Simulation summary

compound  space group  method  remark  result
orthorhombic Rb2Ce2S5  Cmce, #64  HSE06  -  calculated smallest direct gap 1.46 eV; calculated band gap in the presence of spin-orbit coupling 1.30 eV; calculated smallest same-k valence-to-conduction gap with SOC 1.30 eV
orthorhombic Dy2NCl3  Pbcn, #60  r2SCAN+rVV10  4f levels left out  calculated smallest direct gap 4.14 eV